DFT results

α-CaAlF5 [C2/c], F vacancy defect, 8f site at (0.22, 0.02, 0.61) by HSE06 -> transition level above valence band (+1/0) 7.29 eV, transition level below conduction band (+1/0) 2.34 eV, transition level above valence band (0/-1) 8.09 eV, transition level below conduction band (0/-1) 1.55 eV
Cu3Ga3Te4Se2 [C2], Se vacancy defect, Wyck. 2a, frac. coords. 0 0.25 0 by DD-RSH-CAM -> transition level above valence band (0/-1) 0.99 eV, transition level below conduction band (0/-1) 0.68 eV, transition level above valence band (-1/-2) 1.10 eV, transition level below conduction band (-1/-2) 0.57 eV
MgSn2O3 [Pnma], In dopant on a Sn site, 4c site (0.27, 0.25, 0.5) by r2SCAN with HSE06 band edges (remark: further charges may be stable) -> transition level above valence band (0/-1) 0.43 eV, transition level below conduction band (0/-1) 1.19 eV
ThNBr [P4/nmm], Br vacancy by r2SCAN+rVV10 with HSE06 band edges (remark: further charges may be stable) -> transition level above valence band (+1/0) 2.76 eV, transition level below conduction band (+1/0) 0.87 eV, transition level above valence band (0/-1) 3.48 eV, transition level below conduction band (0/-1) 0.14 eV
HP2-SiS2, native Si interstitial by HSE06 -> transition level above valence band (+4/+2) 0.09 eV, transition level below conduction band (+4/+2) 3.78 eV, transition level above valence band (+2/0) 1.79 eV, transition level below conduction band (+2/0) 2.07 eV, transition level above valence band (0/-1) 2.94 eV, transition level below conduction band (0/-1) 0.92 eV
O3-NaRhO2, Na on the Rh site by HSE06 -> transition level above valence band (+1/0) 0.64 eV, transition level below conduction band (+1/0) 2.58 eV, transition level above valence band (0/-1) 0.91 eV, transition level below conduction band (0/-1) 2.31 eV, transition level above valence band (-1/-2) 1.44 eV, transition level below conduction band (-1/-2) 1.78 eV
Sr3AlAs3 [Cmce], interstitial Sr by r2SCAN+rVV10 with HSE06 band edges (remark: further charges may be stable) -> transition level above valence band (+2/+1) 1.46 eV, transition level below conduction band (+2/+1) 0.12 eV
orthorhombic GeS2 [Fdd2], H interstitial by HSE06 -> transition level above valence band (+1/-1) 2.26 eV, transition level below conduction band (+1/-1) 1.26 eV
Zn2P2S6 [C2/m], P vacancy defect by r2SCAN+rVV10 with HSE06 band edges -> transition level above valence band (+1/0) 1.73 eV, transition level below conduction band (+1/0) 1.45 eV, transition level above valence band (0/-1) 1.93 eV, transition level below conduction band (0/-1) 1.25 eV, transition level above valence band (-1/-3) 1.99 eV, transition level below conduction band (-1/-3) 1.19 eV
ordered Mg0.5Zn0.5Te [P-4m2], Li dopant on a Zn site by DD-RSH-CAM (remark: further charges may be stable) -> transition level above valence band (0/-1) 0.21 eV, transition level below conduction band (0/-1) 2.92 eV
rhombohedral BiI3, Bi vacancy defect by r2SCAN+rVV10 with HSE06 band edges -> transition level above valence band (+1/0) 0.96 eV, transition level below conduction band (+1/0) 2.12 eV, transition level above valence band (0/-1) 0.97 eV, transition level below conduction band (0/-1) 2.12 eV, transition level above valence band (-1/-3) 1.28 eV, transition level below conduction band (-1/-3) 1.80 eV
cubic diamond (C), Be–C complex (Be_C–C_i) by r2SCAN (remark: Be_C–C_i(0) has rearranged away from the named sites) -> transition level above valence band (0/-2) 3.77 eV
Li4GeO4 [Cmcm], Fe dopant on a Li site, Wyckoff position 8g (0.15, 0.27, 0.25) by HSE06 -> transition level above valence band (+2/+1) 1.55 eV, transition level below conduction band (+2/+1) 4.64 eV, transition level above valence band (+1/0) 4.87 eV, transition level below conduction band (+1/0) 1.32 eV, transition level above valence band (0/-1) 5.76 eV, transition level below conduction band (0/-1) 0.44 eV
Pb5ZrTi4O15 [Cmm2], Tl dopant on a Pb site, Wyck. 2a, frac. coords. 0 0 0 by HSE06 -> transition level above valence band (+1/-1) 0.66 eV, transition level below conduction band (+1/-1) 2.54 eV
2H-MoS2 [P6_3/mmc], Ru interstitial by HSE06 -> transition level above valence band (0/-1) 0.88 eV, transition level below conduction band (0/-1) 0.57 eV, transition level above valence band (-1/-2) 1.33 eV, transition level below conduction band (-1/-2) 0.12 eV
wurtzite AlAs [P6_3mc], Se dopant on an As site by HSE06 (remark: further charges may be stable) -> transition level above valence band (+1/-1) 2.29 eV, transition level below conduction band (+1/-1) 0.10 eV
TiSnO4 [Cm], Fe dopant on a Sn site, Wyck. 2a, frac. coords. 0.68 0 0.65 by HSE06 -> transition level above valence band (+2/+1) 0.08 eV, transition level below conduction band (+2/+1) 3.59 eV, transition level above valence band (+1/0) 0.45 eV, transition level below conduction band (+1/0) 3.22 eV, transition level above valence band (0/-1) 0.66 eV, transition level below conduction band (0/-1) 3.01 eV
ordered ZnSe0.2S0.8 [I-4m2], S on the Zn site, 4e (0, 0, 0.2) by r2SCAN with HSE06 band edges -> transition level above valence band (+2/+1) 0.11 eV, transition level below conduction band (+2/+1) 2.94 eV, transition level above valence band (+1/0) 0.64 eV, transition level below conduction band (+1/0) 2.41 eV, transition level above valence band (0/-1) 1.93 eV, transition level below conduction band (0/-1) 1.11 eV
Y2Mo3O12 [P-42_1m], Eu dopant on an Y site by r2SCAN with HSE06 band edges -> transition level above valence band (0/-1) 3.63 eV, transition level below conduction band (0/-1) 1.39 eV
HfSiO4 [I41/amd], Ta on Si's site by HSE06 -> transition level above valence band (+1/0) 5.18 eV, transition level below conduction band (+1/0) 2.05 eV, transition level above valence band (-2/-3) 6.81 eV, transition level below conduction band (-2/-3) 0.42 eV
CaPdP2O7 [Imma], Cl dopant on an O site, 16j site at (0.22, 0.14, 0.44) by HSE06 -> transition level above valence band (+1/0) 0.96 eV, transition level below conduction band (+1/0) 1.42 eV
hexagonal La2O3, Hf dopant on a La site by HSE06 -> transition level above valence band (+1/-1) 4.89 eV, transition level below conduction band (+1/-1) 0.41 eV
m-ZrO2, Sc–Ti complex (Sc_Zr–Ti_Zr) by PBE0 (remark: the host may rearrange around Sc_Zr–Ti_Zr(+1)) -> transition level above valence band (+1/0) 0.80 eV
antiperovskite Ca3SnO, Sn vacancy defect by r2SCAN with HSE06 band edges (remark: further charges may be stable) -> transition level above valence band (+2/+1) 0.36 eV, transition level below conduction band (+2/+1) 0.01 eV, transition level above valence band (+1/0) 0.37 eV, transition level below conduction band (+1/0) 0.00 eV
MoSeS [P-6m2], Mo vacancy defect, 1d position, fractional coordinates 1/3, 2/3, 0.5 by HSE06 -> transition level above valence band (+1/0) 0.26 eV, transition level below conduction band (+1/0) 0.73 eV
Zn3SeS2 [Cc], H interstitial by DD-RSH-CAM -> transition level above valence band (+1/-1) 2.34 eV, transition level below conduction band (+1/-1) 1.31 eV
AgGaTeSe [Cc], Si dopant on a Ga site by HSE06 -> transition level above valence band (+1/0) 1.28 eV, transition level below conduction band (+1/0) 0.01 eV
ZnGa2S4 [P-42m], Al dopant on a Zn site by r2SCAN with HSE06 band edges -> transition level above valence band (+1/0) 3.13 eV, transition level below conduction band (+1/0) 0.04 eV
V2O3(SeO3)2 [P2_1/c], Si dopant on a vanadium site, 4e (0.04, 0.17, 0.43) by DD-RSH-CAM -> transition level above valence band (+1/0) 1.84 eV, transition level below conduction band (+1/0) 2.82 eV, transition level above valence band (0/-1) 2.59 eV, transition level below conduction band (0/-1) 2.07 eV
pyrite-type PtN2, O dopant on a N site by r2SCAN with HSE06 band edges -> transition level above valence band (+1/0) 1.50 eV, transition level below conduction band (+1/0) 0.95 eV, transition level above valence band (0/-1) 2.44 eV, transition level below conduction band (0/-1) 0.01 eV
La2MoO6 [I4_1/acd], native O interstitial by HSE06 -> transition level above valence band (+2/0) 0.97 eV, transition level below conduction band (+2/0) 3.03 eV, transition level above valence band (0/-2) 2.40 eV, transition level below conduction band (0/-2) 1.60 eV
ZrS3 [Cmcm], As dopant on a S site, Wyckoff position 8g (0.2, 0.91, 0.25) by r2SCAN+rVV10 with HSE06 band edges -> transition level above valence band (0/-1) 1.21 eV, transition level below conduction band (0/-1) 0.61 eV